First-principles data

Within DFT (r2SCAN), Ba<sub>2</sub>Nb<sub>3</sub>VO<sub>12</sub> [P1] is found to have a largest longitudinal piezoelectric stress coefficient of 1.32 C/m², a largest longitudinal piezoelectric strain coefficient of 22.5 pC/N, a largest longitudinal piezoelectric voltage coefficient of 107.6 mV m/N, a largest piezoelectric shear coefficient of 35.0 pC/N, a hydrostatic piezoelectric coefficient of 11.3 pC/N and a largest coupling of a longitudinal thickness vibration of 6.5 %. Within DFT (PBEsol), LaBi<sub>2</sub>SbO<sub>6</sub> [Cmc2<sub>1</sub>] is found to have a largest longitudinal piezoelectric stress coefficient of 0.63 C/m², a largest longitudinal piezoelectric strain coefficient of 10.0 pC/N, a largest longitudinal piezoelectric voltage coefficient of 24.8 mV m/N, a largest piezoelectric shear coefficient of 24.7 pC/N, a hydrostatic piezoelectric coefficient of 2.8 pC/N and a largest coupling of a longitudinal thickness vibration of 0.7 %. Li<sub>2</sub>HgCl<sub>4</sub> [I-42m] was studied in DFT (PBEsol), where its largest longitudinal piezoelectric stress coefficient equals 0.30 C/m², its largest longitudinal piezoelectric strain coefficient equals 20.1 pC/N, its largest longitudinal piezoelectric voltage coefficient equals 317.2 mV m/N, its largest piezoelectric shear coefficient equals 46.2 pC/N, its hydrostatic piezoelectric coefficient equals 0.0 pC/N and its largest coupling of a longitudinal thickness vibration equals 7.2 %. Within DFT (PBEsol), Be(OH)F [Cc] is found to have a largest longitudinal piezoelectric stress coefficient of 0.70 C/m², a largest longitudinal piezoelectric strain coefficient of 18.7 pC/N, a largest longitudinal piezoelectric voltage coefficient of 412.3 mV m/N, a largest piezoelectric shear coefficient of 33.4 pC/N, a hydrostatic piezoelectric coefficient of 22.8 pC/N and a largest coupling of a longitudinal thickness vibration of 17.1 %.